Calculated properties

rhombohedral SrCrTi(PO$_{4}$)$_{3}$ (space group R3c) by r²SCAN+U shifted to the HSE06 gap → RI (long-wavelength limit) 1.76, high-frequency dielectric constant 3.09, n at 589 nm 1.79, Δn(λ → ∞) 0.037, birefringence (λ = 589 nm) 0.039, Abbe coefficient 29
RbSr2PuO5 (space group Immm) by r²SCAN shifted to the HSE06 gap → RI (long-wavelength limit) 1.87, high-frequency dielectric constant 3.51, n at 589 nm 1.91, Δn(λ → ∞) 0.095, birefringence (λ = 589 nm) 0.103, Abbe coefficient 29
rhombohedral NaSr$_{3}$TaO$_{6}$ (sodium strontium tantalum oxide) (space group R$\bar{3}$c) by r²SCAN shifted to the HSE06 gap → RI (long-wavelength limit) 1.88, high-frequency dielectric constant 3.53, n at 589 nm 1.91, Δn(λ → ∞) 0.008, birefringence (λ = 589 nm) 0.008, Abbe coefficient 37
monoclinic HgNF (space group P2$_{1}$/c) by r²SCAN+rVV10 shifted to the HSE06 gap → RI (long-wavelength limit) 1.90, high-frequency dielectric constant 3.60, n at 589 nm 2.00, Δn(λ → ∞) 0.293, birefringence (λ = 589 nm) 0.407, Abbe coefficient 11
orthorhombic K$_{3}$Sn$_{5}$Cl$_{3}$F$_{10}$ (space group Cmcm) by r²SCAN+rVV10 shifted to the HSE06 gap → RI (long-wavelength limit) 1.85, high-frequency dielectric constant 3.41, n at 589 nm 1.91, Δn(λ → ∞) 0.135, birefringence (λ = 589 nm) 0.164, Abbe coefficient 20
triclinic C$_{14}$H$_{22}$Cu$_{3}$O$_{16}$S$_{2}$ (space group P$\bar{1}$) by r²SCAN+rVV10 shifted to the HSE06 gap → RI (long-wavelength limit) 1.65, high-frequency dielectric constant 2.71, n at 589 nm 1.67, Δn(λ → ∞) 0.172, birefringence (λ = 589 nm) 0.191, Abbe coefficient 34
güggenite (Cu$_{2}$MgO$_{3}$) by r²SCAN shifted to the HSE06 gap → RI (long-wavelength limit) 2.35, high-frequency dielectric constant 5.54, n at 589 nm 2.53, Δn(λ → ∞) 0.783, birefringence (λ = 589 nm) 1.028, Abbe coefficient 9.0
orthorhombic TiWO$_{4}$ (titanium tungsten oxide) (space group Cmmm) by r²SCAN+U shifted to the HSE06 gap → RI (long-wavelength limit) 2.90, high-frequency dielectric constant 8.44, n at 589 nm 2.30, Δn(λ → ∞) 0.604, birefringence (λ = 589 nm) 1.079, direct optical absorption onset E$_{onset}$ at 1 μm⁻¹ 0.71 eV
monoclinic Rb$_{3}$La$_{2}$AcTe$_{6}$ (rubidium lanthanum actinium telluride) (space group C2/m) by r²SCAN shifted to the HSE06 gap with spin–orbit coupling → RI (long-wavelength limit) 2.38, high-frequency dielectric constant 5.65, n at 589 nm 2.65, Δn(λ → ∞) 0.139, birefringence (λ = 589 nm) 0.239, direct optical absorption onset E$_{onset}$ at 1 μm⁻¹ 2.55 eV
orthorhombic CuHgSBr (space group Pmma) by r²SCAN+rVV10 shifted to the HSE06 gap → RI (long-wavelength limit) 2.46, high-frequency dielectric constant 6.06, n at 589 nm 2.76, Δn(λ → ∞) 0.301, birefringence (λ = 589 nm) 0.590, direct optical absorption onset E$_{onset}$ at 1 μm⁻¹ 2.12 eV
LiAuS (space group Fddd) by r²SCAN shifted to the HSE06 gap → RI (long-wavelength limit) 2.54, high-frequency dielectric constant 6.44, n at 589 nm 2.76, Δn(λ → ∞) 0.039, birefringence (λ = 589 nm) 0.130, direct optical absorption onset E$_{onset}$ at 1 μm⁻¹ 2.32 eV
rhombohedral Tl$_{3}$Sm$_{3}$HfS$_{8}$ (thallium samarium hafnium sulfide) (space group R$\bar{3}$m) by r²SCAN+rVV10 shifted to the HSE06 gap → RI (long-wavelength limit) 2.55, high-frequency dielectric constant 6.50, n at 589 nm 2.76, Δn(λ → ∞) 0.042, birefringence (λ = 589 nm) 0.063, direct optical absorption onset E$_{onset}$ at 1 μm⁻¹ 2.70 eV
tetragonal Mg$_{30}$ZnMnO$_{32}$ (magnesium zinc manganese oxide) (space group P4/mmm) by r²SCAN+U shifted to the HSE06 gap → RI (long-wavelength limit) 1.71, high-frequency dielectric constant 2.93, n at 589 nm 1.73, Δn(λ → ∞) 0.004, birefringence (λ = 589 nm) 0.005, Abbe coefficient 61
tetragonal NaBeVO$_{4}$ (sodium beryllium vanadium oxide) (space group I$\bar{4}$) by r²SCAN shifted to the HSE06 gap → RI (long-wavelength limit) 1.82, high-frequency dielectric constant 3.32, n at 589 nm 1.87, Δn(λ → ∞) 0.028, birefringence (λ = 589 nm) 0.032, Abbe coefficient 27
AgScSe2 (space group P-3m1) by r²SCAN shifted to the HSE06 gap → RI (long-wavelength limit) 3.00, high-frequency dielectric constant 8.98, n at 589 nm 3.65, Δn(λ → ∞) 0.004, birefringence (λ = 589 nm) 0.135, direct optical absorption onset E$_{onset}$ at 1 μm⁻¹ 2.20 eV
AgSnO(AsO4) (space group C2/c) by r²SCAN shifted to the HSE06 gap → RI (long-wavelength limit) 1.89, high-frequency dielectric constant 3.58, n at 589 nm 1.93, Δn(λ → ∞) 0.024, birefringence (λ = 589 nm) 0.021, direct optical absorption onset E$_{onset}$ at 1 μm⁻¹ 3.14 eV
cubic Fr$_{2}$KLaCl$_{6}$ (francium potassium lanthanum chloride) (space group Fm$\bar{3}$m) by r²SCAN+rVV10 shifted to the HSE06 gap → RI (long-wavelength limit) 1.65, high-frequency dielectric constant 2.71, n at 589 nm 1.67, Abbe coefficient 42, direct optical absorption onset E$_{onset}$ at 1 μm⁻¹ 6.33 eV, calculated onset–gap separation (E$_{onset}$ − E$_{gap}$) 0.11 eV
triclinic Mn$_{5}$Cr$_{4}$O$_{12}$ (manganese chromium oxide) (space group P$\bar{1}$) by r²SCAN+U shifted to the HSE06 gap → RI (long-wavelength limit) 2.12, high-frequency dielectric constant 4.50, n at 589 nm 2.21, Δn(λ → ∞) 0.068, birefringence (λ = 589 nm) 0.077, direct optical absorption onset E$_{onset}$ at 1 μm⁻¹ 2.65 eV
trigonal Cs$_{2}$OsF$_{6}$ (cesium osmium fluoride) (space group P$\bar{3}$m1) by r²SCAN shifted to the HSE06 gap → RI (long-wavelength limit) 1.58, high-frequency dielectric constant 2.49, n at 589 nm 1.59, Δn(λ → ∞) 0.025, birefringence (λ = 589 nm) 0.026, direct optical absorption onset E$_{onset}$ at 1 μm⁻¹ 6.63 eV
Li3CrF6 (space group Pna21) by r²SCAN+U shifted to the HSE06 gap → RI (long-wavelength limit) 1.46, high-frequency dielectric constant 2.14, n at 589 nm 1.47, Δn(λ → ∞) 0.020, birefringence (λ = 589 nm) 0.021, Abbe coefficient 79
orthorhombic Ca$_{2}$GaAlO$_{5}$ (calcium gallium aluminum oxide) (space group Cmc2$_{1}$) by r²SCAN shifted to the HSE06 gap → RI (long-wavelength limit) 1.83, high-frequency dielectric constant 3.36, n at 589 nm 1.86, Δn(λ → ∞) 0.032, birefringence (λ = 589 nm) 0.033, Abbe coefficient 50
monoclinic CrMoO$_{4}$ (chromium molybdenum oxide) (space group C2/c) by r²SCAN+U shifted to the HSE06 gap → RI (long-wavelength limit) 2.45, high-frequency dielectric constant 6.02, n at 589 nm 2.84, Δn(λ → ∞) 0.367, birefringence (λ = 589 nm) 0.433, direct optical absorption onset E$_{onset}$ at 1 μm⁻¹ 2.22 eV
monoclinic BaAgInP$_{2}$ (barium silver indium phosphide) (space group C2/m) by r²SCAN+rVV10 shifted to the HSE06 gap → RI (long-wavelength limit) 3.27, high-frequency dielectric constant 10.7, n at 589 nm 3.76, Δn(λ → ∞) 0.125, birefringence (λ = 589 nm) 0.192, direct optical absorption onset E$_{onset}$ at 1 μm⁻¹ 0.93 eV
trigonal CsKRhF$_{6}$ (cesium potassium rhodium fluoride) (space group P312) by r²SCAN shifted to the HSE06 gap → RI (long-wavelength limit) 1.48, high-frequency dielectric constant 2.19, n at 589 nm 1.50, Δn(λ → ∞) 0.012, birefringence (λ = 589 nm) 0.017, direct optical absorption onset E$_{onset}$ at 1 μm⁻¹ 2.46 eV
tetragonal CsBaNp$_{2}$O$_{7}$ (cesium barium neptunium oxide) (space group P4/mmm) by r²SCAN shifted to the HSE06 gap → RI (long-wavelength limit) 2.11, high-frequency dielectric constant 4.43, n at 589 nm 2.37, Δn(λ → ∞) 0.116, birefringence (λ = 589 nm) 0.392, direct optical absorption onset E$_{onset}$ at 1 μm⁻¹ 2.34 eV
LaInSn2Br8 (space group P2/m) by r²SCAN+rVV10 shifted to the HSE06 gap → RI (long-wavelength limit) 2.17, high-frequency dielectric constant 4.69, n at 589 nm 2.31, Δn(λ → ∞) 0.026, birefringence (λ = 589 nm) 0.023, direct optical absorption onset E$_{onset}$ at 1 μm⁻¹ 2.84 eV
triclinic Ge$_{5}$Si$_{11}$ (space group P1) by r²SCAN shifted to the HSE06 gap → RI (long-wavelength limit) 3.44, high-frequency dielectric constant 11.8, n at 589 nm 3.97, Δn(λ → ∞) 0.007, birefringence (λ = 589 nm) 0.015, direct optical absorption onset E$_{onset}$ at 1 μm⁻¹ 2.42 eV
NaLiCaCl4 (space group Imma) by r²SCAN+rVV10 shifted to the HSE06 gap → RI (long-wavelength limit) 1.62, high-frequency dielectric constant 2.62, n at 589 nm 1.64, Δn(λ → ∞) 0.011, birefringence (λ = 589 nm) 0.011, Abbe coefficient 50
monoclinic ScOF (space group P2$_{1}$/c) by r²SCAN shifted to the HSE06 gap → RI (long-wavelength limit) 1.78, high-frequency dielectric constant 3.15, n at 589 nm 1.80, Δn(λ → ∞) 0.073, birefringence (λ = 589 nm) 0.079, Abbe coefficient 46
triclinic Sc(NH$_{3}$)$_{3}$Cl$_{3}$ (space group P$\bar{1}$) by r²SCAN+rVV10 shifted to the HSE06 gap → RI (long-wavelength limit) 1.66, high-frequency dielectric constant 2.77, n at 589 nm 1.69, Δn(λ → ∞) 0.019, birefringence (λ = 589 nm) 0.020, Abbe coefficient 41
trigonal BaAlIO$_{6}$ (space group P312) by r²SCAN shifted to the HSE06 gap → RI (long-wavelength limit) 1.76, high-frequency dielectric constant 3.11, n at 589 nm 1.79, Δn(λ → ∞) 0.014, birefringence (λ = 589 nm) 0.016, Abbe coefficient 47
monoclinic RbTlS$_{5}$ (rubidium thallium sulfide) (space group Cm) by r²SCAN+rVV10 shifted to the HSE06 gap → RI (long-wavelength limit) 2.34, high-frequency dielectric constant 5.47, n at 589 nm 2.56, Δn(λ → ∞) 0.339, birefringence (λ = 589 nm) 0.419, direct optical absorption onset E$_{onset}$ at 1 μm⁻¹ 2.56 eV